DFT results

| compound | symmetry | functional | remark | result |
|---|---|---|---|---|
| tetragonal ScSi2NbO8 | No. 119 | DFT (LDA) | - | cell volume V 246.0 Å³; number of atoms in the cell 24 |
| cubic BaFeO3 | - | DFT-PBEsol | - | volume of the unit cell (Z = 1) 58.87 Å³ |
| LuAu4 | I4/m | DFT-PBEsol | - | cell volume V 182.0 Å³; number of formula units Z 2; volume per atom 18.20 Å³ |
| rock-salt ScS | Fm-3m | DFT-r2SCAN | - | unit-cell volume (8 atoms) 142.0 Å³ |
| monoclinic europium oxysulfate (Eu2O2(SO4)) | No. 15 | HSE06+D3 | - | conventional cell volume 435.2 Å³; number of atoms in the cell 36 |
| ZrTi3Mo6Cr2 | R3m | DFT-PBEsol | - | unit-cell volume (hexagonal axes) 573.7 Å³; number of atoms in the cell 36 |
| tetragonal Cu17Hg7Ge7PS32 | No. 111 | r2SCANh | - | unit cell volume 1250 Å³; number of formula units Z 1 |
| rhombohedral Ni3In2Se2 | No. 166 | DFT-r2SCAN | - | conventional cell volume (hexagonal axes, 21 atoms) 361.2 Å³; volume per atom 17.20 Å³ |
| monoclinic Hf4TaNbC6 | No. 12 | HISS | - | volume of the unit cell (24 atoms) 284.6 Å³ |
| orthorhombic PbSrHf2O6 | No. 38 | DFT-r2SCAN | - | unit cell volume (Z = 2) 283.4 Å³ |
| CuGaHfTiO6 | R3 | SevenNet-l3i5 (machine-learned potential) | - | unit cell volume (hexagonal axes) 329.8 Å³; number of formula units Z 3 |
| monoclinic LiCuCo3O8 | No. 12 | r2SCAN+U | - | volume of the unit cell 264.4 Å³; number of atoms in the cell 26 |
| orthorhombic LaPrNi8Ru2 | No. 25 | DFT-r2SCAN | - | cell volume (Z = 1) 177.4 Å³; volume per atom 14.78 Å³ |
| scheelite-type barium molybdate | No. 88 | DFT-r2SCAN | - | cell volume V (Z = 4) 402.7 Å³ |
| Sc4MoWO12 | Amm2 | PET-OMAD-S (machine-learned potential) | - | volume of the conventional unit cell 432.9 Å³; number of atoms in the cell 36; volume per atom 12.03 Å³ |
| hexagonal Co6MoSi6 | No. 191 | DFT-PBE | - | cell volume (Z = 1) 151.3 Å³ |
| BaLaNi2Bi2 | P-3m1 | DFT-HSE06 | - | cell volume V 163.1 Å³; number of formula units Z 1 |
| rhombohedral CdSiCl6 | No. 148 | SG4 | - | unit cell volume (hexagonal axes, 24 atoms) 529.0 Å³; volume per atom 22.04 Å³ |
| rhombohedral Sr3Nb2O8 | No. 166 | SG4 | - | volume of the conventional unit cell (hexagonal axes, Z = 3) 605.4 Å³ |
| monoclinic Y3Cu2Pd2Ga4 | No. 8 | PET-MAD-S 1.6 (machine-learned potential) | - | unit cell volume (22 atoms) 403.0 Å³; volume per atom 18.32 Å³ |
| In7GaSe4S4 | P3m1 | r2SCAN+D3(BJ) | - | unit cell volume (16 atoms) 437.7 Å³ |
| YAuAgIn | F-43m | r2SCAN+rVV10 | - | cell volume 329.3 Å³; number of formula units Z 4; volume per atom 20.58 Å³ |
| orthorhombic La3Ni | No. 62 | B3LYP | - | volume of the unit cell 521.0 Å³; number of atoms in the cell 16 |
| tetragonal AuIn3As2Te2 | No. 115 | DFT-HSE06 | - | unit cell volume (Z = 1) 246.9 Å³; volume per atom 30.86 Å³ |
| hexagonal Pd2As | - | DFT-PBEsol | - | unit-cell volume 137.2 Å³; number of formula units Z 3 |
| rhombohedral cadmium chloride (CdCl2) | No. 166 | B3LYP | it relaxed far from the starting structure | unit cell volume (hexagonal axes) 360.5 Å³; number of atoms in the cell 9 |
| HfPt3Se8 | C2/m | r2SCAN+rVV10 | - | conventional cell volume 553.7 Å³; number of formula units Z 2 |
| tetragonal Ag16PbMg7Ge8Se32 | No. 81 | DFT-HSE06 | - | cell volume (Z = 1) 1692 Å³ |
| trigonal SnPb3Ge4 | No. 156 | PET-MAD-S 1.6 (machine-learned potential) | - | unit-cell volume (Z = 2) 502.6 Å³; volume per atom 31.41 Å³ |
| C12H12N2O2S2Zn | Fdd2 | r2SCAN+rVV10 | - | volume of the unit cell (Z = 8) 2497 Å³; volume per atom 10.07 Å³ |
| rhombohedral MgHf2Pt4Zn | No. 166 | DFT-r2SCAN | - | unit-cell volume (hexagonal axes, 24 atoms) 399.4 Å³ |
| Hf2MoTiO8 | P-42m | CHGNet 0.3.0 (machine-learned potential) | - | cell volume V 130.2 Å³; number of atoms in the cell 12 |